HoMo₂SbO₉ [C2/c, No. 15], F substituting for O (FO) / the study of a defect in HSE06 (on r²SCAN's structures) (remark: 4f levels left out) / defect acceptor charge transition level (CTL) relative to EV from the HSE06 hybrid functional 3.93 eV / distance of the deepest charge transition level from the closer band edge, calculated with HSE06 1.64 eV / HSE06 dopant donor ionization energy EC − ED 1.64 eV